Simulation summary

ZnAl6SiN8 (space group Pm)
functional: DFT (PBEsol)
unit cell volume: 166.9 Å³
number of formula units Z: 1

YCuTe2 (space group P3m1)
functional: PET-MAD-S 1.6+D3(BJ) (machine-learned potential)
unit cell volume (4 atoms): 110.2 Å³

Ti4Al3 (space group P6/mmm)
functional: HSE06 hybrid DFT
unit cell volume: 112.5 Å³
number of atoms in the cell: 7

K3Ag3Bi2 (space group R-3m)
functional: r2SCAN meta-GGA
unit cell volume (hexagonal axes, 24 atoms): 770.6 Å³

InAlSe2 (space group Pnma)
functional: PET-OMat-S (machine-learned potential)
unit cell volume: 474.8 Å³
number of formula units Z: 4

ordered Ba0.5Sr0.5ZrO3 (space group P4/mmm)
functional: DFT-LDA
unit cell volume (10 atoms): 140.0 Å³

ScPdP (space group P-62m)
functional: r2SCAN meta-GGA
unit cell volume (Z = 3): 142.6 Å³

LaIr (space group Cmcm)
functional: vdW-DF-cx
unit cell volume: 186.5 Å³
number of atoms in the cell: 8
volume per atom: 23.31 Å³

FePt2Pd6 (space group C2/m)
functional: DFT (PBEsol)
unit cell volume: 259.0 Å³
number of formula units Z: 2

Ba4Rh2AuZn (space group P-6m2)
functional: r2SCAN meta-GGA
unit cell volume (8 atoms): 304.6 Å³

Pt2TaSi (space group Pmc21)
functional: PET-OMAD-S (machine-learned potential)
unit cell volume (Z = 2): 122.7 Å³
volume per atom: 15.34 Å³

NaNH2 (space group Fddd)
functional: r2SCAN+D3
unit cell volume (Z = 16): 677.1 Å³

Li3MnCr2O6 (space group P-1)
functional: r2SCAN+U
unit cell volume: 106.7 Å³
number of formula units Z: 1

alpha-Ga2O3 (space group R-3c)
functional: r2SCAN meta-GGA
unit cell volume (hexagonal axes): 291.5 Å³
number of atoms in the cell: 30
volume per atom: 9.716 Å³

Sr5Nb4O15 (space group P-3c1)
functional: DFT (PBEsol)
unit cell volume (Z = 2): 629.3 Å³
volume per atom: 13.11 Å³

TlAlS2 (space group I-4m2)
functional: MACE-MPA-0 (machine-learned potential)
unit cell volume (8 atoms): 186.0 Å³

Mn8Co (space group I4/mmm)
functional: SevenNet-0 (machine-learned potential)
remark: not the ground state
unit cell volume: 194.7 Å³
number of formula units Z: 2
volume per atom: 10.81 Å³

Ba5Ti4Ge(BO3)10 (space group R-3c)
functional: r2SCAN+rVV10
unit cell volume (hexagonal axes): 3543 Å³
number of atoms in the cell: 300

Cs2NaAsBr6 (space group Fm-3m)
functional: MS-B86bl
unit cell volume: 1504 Å³
number of atoms in the cell: 40
volume per atom: 37.59 Å³

C15H10O2 (space group P-1)
functional: r2SCAN+rVV10
unit cell volume (Z = 2): 503.8 Å³

AlB2-type ZrB2 (space group P6/mmm)
functional: r2SCAN meta-GGA
unit cell volume (3 atoms): 30.87 Å³
volume per atom: 10.29 Å³

cubic BaTiO3 (space group Pm-3m)
functional: DFT (PBEsol)
unit cell volume: 62.57 Å³
number of formula units Z: 1
volume per atom: 12.51 Å³

CrNi3 (space group I4/mmm)
functional: r2SCAN meta-GGA
unit cell volume: 87.36 Å³
number of formula units Z: 2

CaLaMgH7 (space group I4mm)
functional: r2SCAN meta-GGA
unit cell volume: 217.4 Å³
number of formula units Z: 2
volume per atom: 10.87 Å³